{"compound": "potassium astatide", "space_group": "Fm-3m", "method": "r2SCAN+rVV10", "elastic constant (C11) [GPa]": 32.7, "elastic constant (C12) [GPa]": 2.6, "elastic constant (C44) [GPa]": 3.2}
{"compound": "Ba2Fe2O5", "space_group": "P4/mmm", "method": "r2SCAN+U", "elastic constant (C11) [GPa]": 188, "elastic constant (C12) [GPa]": 145, "elastic constant (C13) [GPa]": 70.2, "elastic constant (C33) [GPa]": 197, "elastic constant (C44) [GPa]": 65.1, "elastic constant (C66) [GPa]": 112}
{"compound": "Mn(OH)Cl", "space_group": "Pnma", "method": "r2SCAN+U+rVV10", "elastic constant (C11) [GPa]": 79.7, "elastic constant (C12) [GPa]": 34.6, "elastic constant (C13) [GPa]": 18.9, "elastic constant (C22) [GPa]": 100, "elastic constant (C23) [GPa]": 27.3, "elastic constant (C33) [GPa]": 48.7}
{"compound": "SrY3Fe4O12", "space_group": "Pm", "method": "r2SCAN+U", "elastic constant (C46) [GPa]": -1.3}